- nickel(IV) fluoride (I4/mmm): r²SCAN+U largest atom-resolved magnetic moment 0.90 Bohr magnetons, μ_0M_s 0.26 T, absolute value of the spin polarization at E_F 80 %, magnetic energy difference ΔE = E_other − E_FM (lowest-energy other order) 74 meV per magnetic atom
- LaCr2Si2C (P4/mmm): r2SCAN largest atom-resolved magnetic moment 1.54 Bohr magnetons, μ_0M_s 0.00 T, absolute value of the spin polarization at E_F 0.0 %, magnetic energy difference ΔE = E_other − E_FM (lowest-energy other order) -11 meV per magnetic atom
- Mn2SbTe (Pnma): r2SCAN largest atom-resolved magnetic moment 4.13 Bohr magnetons, μ_0M_s 0.00 T, absolute value of the spin polarization at E_F 0.0 %, magnetic energy difference ΔE = E_other − E_FM (lowest-energy other order) -10 meV per magnetic atom
- MnBO₃ (R-3): r²SCAN+U+rVV10 largest atom-resolved magnetic moment 4.18 Bohr magnetons, μ_0M_s 1.03 T, magnetic energy difference ΔE = E_other − E_FM (lowest-energy other order) 26 meV per magnetic atom